r2SCAN+rVV10 shifted to the HSE06 gap predicts that BaSb2S4 in Cmcm has a theoretical onset above band gap of 0.18 eV, an onset of direct absorption at 10 per μm of 1.67 eV, a direct absorption at 589 nm of 28 per μm and an efficiency of an ideal solar cell 0.5 μm thick by direct absorption of 18.4 %.

r2SCAN+U shifted to the HSE06 gap gives FeMnCuO4 in P4_122, tetragonal a theoretical onset above band gap of 0.04 eV, an onset of direct absorption at 10 per μm of 1.04 eV, a direct absorption at 589 nm of 35 per μm and an efficiency of an ideal solar cell 0.5 μm thick by direct absorption of 23.2 %.

r2SCAN shifted to the HSE06 gap predicts that Cu2S in P43212 has a theoretical onset above band gap of 0.19 eV, an onset of direct absorption at 10 per μm of 2.61 eV, a direct absorption at 589 nm of 3.6 per μm and an efficiency of an ideal solar cell 0.5 μm thick by direct absorption of 21.4 %.

r2SCAN+U shifted to the HSE06 gap predicts that CoNiO3 in P-1, triclinic has a theoretical onset above band gap of 0.14 eV, an onset of direct absorption at 10 per μm of 2.13 eV, a direct absorption at 589 nm of 6.6 per μm and an efficiency of an ideal solar cell 0.5 μm thick by direct absorption of 19.3 %.

r2SCAN+rVV10 shifted to the HSE06 gap gives Sn2CaCs2S4 in C2/m, monoclinic a theoretical onset above band gap of 0.41 eV, an onset of direct absorption at 10 per μm of 2.61 eV, a direct absorption at 589 nm of 2.6 per μm and an efficiency of an ideal solar cell 0.5 μm thick by direct absorption of 19.5 %.

r2SCAN+U shifted to the HSE06 gap predicts that NaCo(CO3)(SO4) in P1 has a theoretical onset above band gap of 0.36 eV, an onset of direct absorption at 10 per μm of 2.68 eV, a direct absorption at 589 nm of 0.11 per μm and an efficiency of an ideal solar cell 0.5 μm thick by direct absorption of 12.5 %.

r2SCAN shifted to the HSE06 gap predicts that Pu2SrCs3O9 in Cm, monoclinic has a theoretical onset above band gap of 0.04 eV, an onset of direct absorption at 10 per μm of 3.54 eV, a direct absorption at 589 nm of 0.00 per μm and an efficiency of an ideal solar cell 0.5 μm thick by direct absorption of 12.5 %.

r2SCAN+U shifted to the HSE06 gap predicts that RuCoSr2O6 in C2/m, monoclinic has a theoretical onset above band gap of 0.27 eV, an onset of direct absorption at 10 per μm of 2.48 eV, a direct absorption at 589 nm of 0.00 per μm and an efficiency of an ideal solar cell 0.5 μm thick by direct absorption of 12.8 %.

r2SCAN shifted to the HSE06 gap predicts that PtAc2O4 in Cmce, orthorhombic has a theoretical onset above band gap of 0.55 eV, an onset of direct absorption at 10 per μm of 2.21 eV, a direct absorption at 589 nm of 0.30 per μm and an efficiency of an ideal solar cell 0.5 μm thick by direct absorption of 15.0 %.

r2SCAN+rVV10 shifted to the HSE06 gap predicts that PuInSrBr6 in P-31c, trigonal has a theoretical onset above band gap of 0.21 eV, an onset of direct absorption at 10 per μm of 4.97 eV, a direct absorption at 589 nm of 0.00 per μm and an efficiency of an ideal solar cell 0.5 μm thick by direct absorption of 4.5 %.

r2SCAN shifted to the HSE06 gap predicts that Re2ThK2N6 in C2/m, monoclinic has a theoretical onset above band gap of 0.57 eV, an onset of direct absorption at 10 per μm of 3.28 eV, a direct absorption at 589 nm of 0.00 per μm and an efficiency of an ideal solar cell 0.5 μm thick by direct absorption of 6.4 %.

r2SCAN+rVV10 shifted to the HSE06 gap gives Tl4Y3UTe8 in R-3m a theoretical onset above band gap of 0.00 eV, an onset of direct absorption at 10 per μm of 3.07 eV, a direct absorption at 589 nm of 1.8 per μm and an efficiency of an ideal solar cell 0.5 μm thick by direct absorption of 29.0 %.

r2SCAN+rVV10 shifted to the HSE06 gap predicts that YPbSbI2 in P3m1, trigonal has a theoretical onset above band gap of 0.98 eV, an onset of direct absorption at 10 per μm of 2.60 eV, a direct absorption at 589 nm of 0.00 per μm and an efficiency of an ideal solar cell 0.5 μm thick by direct absorption of 6.7 %.

r2SCAN+rVV10 shifted to the HSE06 gap gives GaGeS3 in C2/m a theoretical onset above band gap of 0.42 eV, an onset of direct absorption at 10 per μm of 3.40 eV, a direct absorption at 589 nm of 0.00 per μm and an efficiency of an ideal solar cell 0.5 μm thick by direct absorption of 7.4 %.

r2SCAN+rVV10 shifted to the HSE06 gap predicts that Tl2TeI6 in P21/c has a theoretical onset above band gap of 0.14 eV, an onset of direct absorption at 10 per μm of 2.40 eV, a direct absorption at 589 nm of 0.00 per μm and an efficiency of an ideal solar cell 0.5 μm thick by direct absorption of 17.3 %.

r2SCAN+rVV10 shifted to the HSE06 gap gives BaCdS2 in Pnma a theoretical onset above band gap of 0.25 eV, an onset of direct absorption at 10 per μm of 3.60 eV, a direct absorption at 589 nm of 0.00 per μm and an efficiency of an ideal solar cell 0.5 μm thick by direct absorption of 6.3 %.

r2SCAN shifted to the HSE06 gap predicts that InPbLiO4 in Imma, orthorhombic has a theoretical onset above band gap of 0.78 eV, an onset of direct absorption at 10 per μm of 3.77 eV, a direct absorption at 589 nm of 0.00 per μm and an efficiency of an ideal solar cell 0.5 μm thick by direct absorption of 2.3 %.

r2SCAN+rVV10 shifted to the HSE06 gap gives cristobalite-like GeSe2 in I-42d a theoretical onset above band gap of 0.47 eV, an onset of direct absorption at 10 per μm of 3.00 eV, a direct absorption at 589 nm of 0.00 per μm and an efficiency of an ideal solar cell 0.5 μm thick by direct absorption of 5.8 %.

r2SCAN shifted to the HSE06 gap gives Pt2PdCdO6 in Cmmm, orthorhombic a theoretical onset above band gap of 0.25 eV, an onset of direct absorption at 10 per μm of 2.74 eV, a direct absorption at 589 nm of 0.13 per μm and an efficiency of an ideal solar cell 0.5 μm thick by direct absorption of 14.3 %.

r2SCAN+U shifted to the HSE06 gap predicts that AgV2P4O14 in P-1, triclinic has a theoretical onset above band gap of 0.01 eV, an onset of direct absorption at 10 per μm of 1.62 eV and an efficiency of an ideal solar cell 0.5 μm thick by direct absorption of 25.6 %.

r2SCAN shifted to the HSE06 gap+SOC predicts that Rb2BePo2 in Ibam has a theoretical onset above band gap of 0.09 eV, an onset of direct absorption at 10 per μm of 2.78 eV, a direct absorption at 589 nm of 3.0 per μm and an efficiency of an ideal solar cell 0.5 μm thick by direct absorption of 25.2 %.

r2SCAN+U shifted to the HSE06 gap gives NiSr2SbO6 in I4/m, tetragonal a theoretical onset above band gap of 0.69 eV, an onset of direct absorption at 10 per μm of 2.00 eV, a direct absorption at 589 nm of 27 per μm and an efficiency of an ideal solar cell 0.5 μm thick by direct absorption of 13.5 %.

r2SCAN+rVV10 shifted to the HSE06 gap predicts that Np2ZnRb2S6 in C2/m, monoclinic has a theoretical onset above band gap of 0.01 eV, an onset of direct absorption at 10 per μm of 3.37 eV, a direct absorption at 589 nm of 0.00 per μm and an efficiency of an ideal solar cell 0.5 μm thick by direct absorption of 12.3 %.

r2SCAN+rVV10 shifted to the HSE06 gap predicts that AgLiK2Se2 in Ibam, orthorhombic has a theoretical onset above band gap of 0.13 eV, an onset of direct absorption at 10 per μm of 3.50 eV, a direct absorption at 589 nm of 0.00 per μm and an efficiency of an ideal solar cell 0.5 μm thick by direct absorption of 13.2 %.

r2SCAN shifted to the HSE06 gap+SOC gives BiNaGeS3 in P2_1/m, monoclinic a theoretical onset above band gap of 0.27 eV, a direct absorption at 589 nm of 11 per μm and an efficiency of an ideal solar cell 0.5 μm thick by direct absorption of 24.3 %.

r2SCAN+U shifted to the HSE06 gap gives CrNb2O6 in P42/mnm a theoretical onset above band gap of 0.26 eV, an onset of direct absorption at 10 per μm of 1.91 eV, a direct absorption at 589 nm of 9.3 per μm and an efficiency of an ideal solar cell 0.5 μm thick by direct absorption of 24.5 %.

r2SCAN shifted to the HSE06 gap+SOC predicts that At2Br in C2, monoclinic has a theoretical onset above band gap of 0.06 eV, an onset of direct absorption at 10 per μm of 1.44 eV and an efficiency of an ideal solar cell 0.5 μm thick by direct absorption of 30.5 %.

r2SCAN+rVV10 shifted to the HSE06 gap gives SnCdNa2Se4 in I-4, tetragonal a theoretical onset above band gap of 0.09 eV, an onset of direct absorption at 10 per μm of 3.14 eV, a direct absorption at 589 nm of 0.00 per μm and an efficiency of an ideal solar cell 0.5 μm thick by direct absorption of 14.5 %.

r2SCAN shifted to the HSE06 gap+SOC predicts that Ra2Ca2Bi2S in I4/mmm has a theoretical onset above band gap of 0.11 eV, an onset of direct absorption at 10 per μm of 1.53 eV, a direct absorption at 589 nm of 28 per μm and an efficiency of an ideal solar cell 0.5 μm thick by direct absorption of 11.6 %.

r2SCAN+U shifted to the HSE06 gap predicts that SnMnCaO4 in Imma, orthorhombic has a theoretical onset above band gap of 2.44 eV, an onset of direct absorption at 10 per μm of 5.19 eV, a direct absorption at 589 nm of 0.028 per μm and an efficiency of an ideal solar cell 0.5 μm thick by direct absorption of 3.0 %.

r2SCAN shifted to the HSE06 gap predicts that Er2SrS4 in Pnma, orthorhombic (remark: 4f levels left out) has a theoretical onset above band gap of 0.81 eV, an onset of direct absorption at 10 per μm of 4.10 eV, a direct absorption at 589 nm of 0.00 per μm and an efficiency of an ideal solar cell 0.5 μm thick by direct absorption of 1.7 %.

r2SCAN shifted to the HSE06 gap predicts that WSb2O6 in P-1, triclinic has a theoretical onset above band gap of 0.80 eV, an onset of direct absorption at 10 per μm of 3.56 eV, a direct absorption at 589 nm of 0.00 per μm and an efficiency of an ideal solar cell 0.5 μm thick by direct absorption of 3.3 %.